Computed values

formula	space group	method	minimum direct energy gap less the fundamental gap with the dielectric-dependent hybrid DD-r²SCANH [eV]
KAuH3	P4/mbm	DD-r²SCANH with spin-orbit coupling	0.04
GeO2	I-42d	DD-r²SCANH with spin-orbit coupling	0.25
VSbO4	Pnna	DD-r²SCANH with spin-orbit coupling	0.11
delta-GaSe	P6_3mc, hexagonal	DD-r²SCANH with spin-orbit coupling	0.00